First-principles data

Task: estimate the PET-OMAD-S+D3(BJ) (machine-learned potential) result for a 2D sheet of BiSbSc₂Te₆ (Cm, No. 8) (1-layer).
Answer: energy of cleavage 0.67 J/m^2

Q: What does r2SCAN+D3(BJ) give for a 2D sheet of Nb₃Se₈W (Cm, No. 8) (layer count 2)?
A: The energy of cleavage is 0.49 J/m^2.